Calculated properties

Tl2SiSeS2 (space group P-1) was studied in r²SCAN+rVV10, where its electrons per atom (filled shells, S 3p) equals 4.6 and its band centre from the valence band top (filled shells, S 3p) equals -2.83 eV. Within r²SCAN+rVV10, melt-quenched amorphous Zn0.54Ge0.26W0.2O1.66 (remark: a learned potential made the glass; this method failed its lab check; its conductivities tend to be low) is found to have a Allen-Feldman thermal conductivity (600 K) of 0.654 W/(m K). Na migration by the interstitial mechanism in Na14Mn2O9 (space group P-3) (charge: 1, path: the easiest) was studied in r²SCAN+U on a learned potential's paths, where its migration barrier equals 0.67 eV. Within r²SCAN+rVV10, Ba2ZnSbAs (space group P21/m) (at 300 K) is found to have a lattice thermal conductivity within one 100 nm grain (a) of 0.55 W/(m K), a lattice thermal conductivity within one 100 nm grain (b) of 1.8 W/(m K) and a lattice thermal conductivity within one 100 nm grain (c) of 0.71 W/(m K). ScGaO3 (space group P63/mmc) was studied in r2SCAN meta-GGA, where its electron mass (in the ab plane) equals 0.40 m_e and its electron mass (along c) equals 0.43 m_e. WPdPt6 (space group P4/mmm) was studied in r2SCAN meta-GGA (remark: metallic, and in good metals electrons carry most of the heat), where its bulk over shear modulus equals 2.90, its longitudinal sound speed equals 4.43 km/s, its transverse sound speed equals 2.15 km/s, its mean sound speed equals 2.42 km/s, its Debye temperature equals 291 K and its minimum lattice thermal conductivity equals 0.79 W/(m K). IrNb9S20 (space group P-1) was studied in r²SCAN+rVV10, where its states at the Fermi level per eV per atom of its element (Ir 5d) equals 0.11, its states at the Fermi level per eV per atom of its element (Nb 4d) equals 0.71 and its states at the Fermi level per eV per atom of its element (S 3p) equals 0.13. Within DD-PBE0, TlPN2 (space group Fd-3m) (on the lattice of CsPN2) is found to have a calculated band gap of 1.95 eV. Hf6N (space group P-31m) was studied in r2SCAN meta-GGA, where its bulk modulus equals 133 GPa. A neutral zinc-site vacancy (V(Zn)) (5-fold site) in La2AgZn3Ga4 (space group P-4m2) (30-atom cell, from the pure elements) was studied in PET-OMAD-S (machine-learned potential), where its formation energy equals 0.72 eV. Within r2SCAN meta-GGA, SmCd2 (space group P6/mmm) is found to have a shear modulus of 30.3 GPa, a Young's modulus of 77.3 GPa, a Poisson ratio of 0.27, a density of 8.28 g/cm³, a hydrostatic bulk modulus of 52.9 GPa and a universal anisotropy index of 0.87. Sr2ZnOsO6 (space group I4/m) was studied in r2SCAN meta-GGA, where its magnetic moment equals 0.20 μB per atom.